Na3YF6 (space group Fm-3m) | r2SCAN+rVV10 | magnetic moment per formula unit 0.00 μB